Simulation summary

rhombohedral MnTe (R-3m) by PW91 → maximum spin magnetic moment on a single atom 4.032 μ_B; vs measured: MnTe (NiAs type, P63/mmc): ordered moment 5 μB (for Mn)